First-principles data

[r2SCAN+rVV10] C₁₂H₁₁NO₃ in Pc: C 2p electron count per atom (filled states) = 2.8, occupied C 2p band centre relative to the VBM = -4.61 eV, H 1s electron count per atom (filled states) = 0.7, occupied H 1s band centre relative to the VBM = -5.88 eV, O 2p electron count per atom (filled states) = 4.7, occupied O 2p band centre relative to the VBM = -3.09 eV
[r2SCAN meta-GGA] NaLi2AsS4 in I-42m: As 4s electron count per atom (filled states) = 1.4, occupied As 4s band centre relative to the VBM = -12.53 eV, As 4p electron count per atom (filled states) = 2.7, S 3p electron count per atom (filled states) = 4.8, occupied S 3p band centre relative to the VBM = -1.64 eV
[r2SCAN meta-GGA] GaRhNiCa₂ in Imm2: Ga 4p electron count per atom (filled states) = 2.6, centre of gravity of the occupied Ga 4p states with respect to the Fermi energy = -2.74 eV
[r2SCAN meta-GGA] Ir₆NbHf in P4/mmm: Hf 5d electron count per atom (filled states) = 3.1, centre of gravity of the occupied Hf 5d states with respect to the Fermi energy = -3.47 eV, Nb 4d electron count per atom (filled states) = 4.1, centre of gravity of the occupied Nb 4d states with respect to the Fermi energy = -3.55 eV, Ir 5d electron count per atom (filled states) = 7.9, centre of gravity of the occupied Ir 5d states with respect to the Fermi energy = -3.30 eV
[r2SCAN+U] WYCa₂O₆ in C2/m: Y 4d electron count per atom (filled states) = 1.3, occupied Y 4d band centre relative to the VBM = -4.67 eV, W 5d electron count per atom (filled states) = 3.2, occupied W 5d band centre relative to the VBM = -5.26 eV, O 2p electron count per atom (filled states) = 5.1, occupied O 2p band centre relative to the VBM = -4.09 eV
[r2SCAN+rVV10] Ca3Ac2UAs6 in C2/m: Ac 6d electron count per atom (filled states) = 2.0, Ac 5f electron count per atom (filled states) = 0.4, occupied Ac 5f band centre relative to the VBM = -2.43 eV, U 6d electron count per atom (filled states) = 2.9, U 5f electron count per atom (filled states) = 2.7, occupied U 5f band centre relative to the VBM = -0.69 eV
[r2SCAN+rVV10] Nb₂AgF₁₂ in P1̄: Ag 4d electron count per atom (filled states) = 9.2, occupied Ag 4d band centre relative to the VBM = -1.92 eV, Nb 4d electron count per atom (filled states) = 2.2, occupied Nb 4d band centre relative to the VBM = -4.37 eV, F 2p electron count per atom (filled states) = 5.5, occupied F 2p band centre relative to the VBM = -2.91 eV
[r2SCAN meta-GGA] Sr2NiRhSn4 in Amm2: Ni 3d electron count per atom (filled states) = 9.0, centre of gravity of the occupied Ni 3d states with respect to the Fermi energy = -1.76 eV, Rh 4d electron count per atom (filled states) = 8.6, centre of gravity of the occupied Rh 4d states with respect to the Fermi energy = -2.38 eV, Sn 5s electron count per atom (filled states) = 1.5, centre of gravity of the occupied Sn 5s states with respect to the Fermi energy = -7.44 eV